First-principles data

Crystal	Symmetry	System	Theory	Remark	Result	experimental value
Zn₅TeSe₄	I-4m2	-	HSE06 hybrid DFT	-	electronic contribution to the dielectric constant 6.34; refraction index 2.52; linear birefringence 0.007; below-gap reflectance 0.186; electronic contribution to the polarizability 36.5 Å³ per formula unit	-
SnTl₂Br₆	I4/m	-	r2SCAN+rVV10	-	in-plane (ab) hole effective mass 1.6 m₀; hole effective mass along the c axis 0.97 m₀	-
Y5Ge3 on CdZnTe2(110)	-	-	r2SCAN with HSE06 band edges	this method failed its lab check	Schottky barrier height for electrons 0.19 eV; Schottky barrier height for holes 1.29 eV	-
zinc indium tin oxide glass (In/(Zn+In+Sn) = 0.25, Sn/(Zn+In+Sn) = 0.1)	-	-	r2SCAN meta-GGA	a learned potential made the glass	static relative permittivity εr 14.335	-
Ag₃Pd₂Sr	P6/mmm	-	r2SCAN meta-GGA	-	optical dielectric constant (real part, 633 nm) -5.5; imaginary permittivity ε″ at 633 nm 9.0	-
ordered Cs₀.₅Rb₀.₅TlF₂	P2/m	-	r2SCAN meta-GGA	-	energy spacing of the two uppermost valence bands 0.42 eV	-
PdAs2O6	P-31m	(0001) surface, ending in half a plane of Pd over 3 O	r2SCAN meta-GGA	-	surface energy 0.93 J m⁻²	-
TcAg₂F₇	C2/c	-	r2SCAN meta-GGA	-	ΔEf -1.89 eV/atom	-
VMn2Ge	P4/mmm	+2.4% biaxial strain in the (100) plane	AM05	-	magnetization M 0.23 μ_B/atom	-
Pb₃SSe₂	P-3m1	-	HSE06 hybrid DFT	-	calculated E_gap 0.83 eV	-
CaS	P6₃/mmc	-	r2SCAN meta-GGA	-	ΔEf -2.37 eV/atom	CaS (Fm-3m): formation enthalpy = -115 kcal/mol (298 K)
CaSr₂O₃	P-3m1	O vacancy (V_O), Wyckoff position 2d (1/3, 2/3, 0.85)	r2SCAN with HSE06 band edges	further charges may be stable	emission bandwidth at 300 K for electron capture by a center of charge +2 0.54 eV	-
Tl4HgPu3O12	C2/m	-	r2SCAN+U	-	calculated E_gap 0.82 eV	-
SrGeV₂O₈	C2/m	-	r2SCAN meta-GGA	-	effective hole mass parallel to b 1.2 m₀; effective mass of holes in a direction inclined at 5° to [10−1] 3.4 m₀; effective mass of holes in a direction inclined at 4° to [101] 7.7 m₀	-
TiBa₄Sb₄	P4₂/nmc	Ba vacancy (V_Ba), in the growth environment that most promotes this defect	r2SCAN+rVV10 with HSE06 band edges	-	defect formation energy at the valence band maximum (q = +2) 2.53 eV; defect formation energy at the valence band maximum (q = +1) 2.92 eV; defect formation energy at the valence band maximum (q = 0) 2.71 eV; defect formation energy at the valence band maximum (q = -1) 2.83 eV; defect formation energy at the valence band maximum (q = -2) 3.20 eV	-
AlCu₂Pt	F-43m	-	r2SCAN+rVV10	-	ΔEf -0.47 eV/atom	-
InMnYSe₃	Cmcm	-	r2SCAN+rVV10	has imaginary modes; without LO-TO splitting	maximum zone-center phonon frequency (no LO-TO splitting) 258 1/cm	-
MgBa₂Se₃	Immm	-	TASK	-	harmonic mean of the directional hole effective masses 0.676 m₀; optical transition energy (median) 7.521 eV	-
Ag₃Ge	Pmmn	-	PET-MAD-S 1.6 (machine-learned potential)	-	Debye temperature (elastic) 180.7 K	-
LiSr₂C₃H	P4/mbm	-	r2SCAN + spin-orbit coupling	-	valence-band spin splitting 0.00 meV; linear-in-k valence-band spin-splitting parameter 0.00 eV Å; conduction band spin-splitting energy 0.00 meV; conduction-band spin-splitting constant α 0.00 eV Å	-
RhCoFe₆	P4/mmm	-	r2SCAN meta-GGA	-	electric field gradient (EFG) Vzz at cobalt nuclei 0.00 ×10²¹ V/m²; electric field gradient (EFG) Vzz at rhodium nuclei 0.16 ×10²¹ V/m²; Rh-site field-gradient asymmetry parameter 0.00	-
VRbCsS₃	C2/m	-	r2SCAN+rVV10	-	electron effective mass along a direction 13° from [101] 1.9 m₀; electron effective mass along a direction 9° from [10−1] 4.5 m₀; effective mass of electrons along the crystallographic b axis 9.7 m₀	-
Cs6VAs4	P63mc	-	r2SCAN+rVV10	-	density of states at the Fermi level 0.65 per eV per atom	-
RhYBN	P4/nmm	-	r2SCAN meta-GGA	-	wavelength of the reflectance dip 450 nm; reflectance at the dip minimum 32 %	-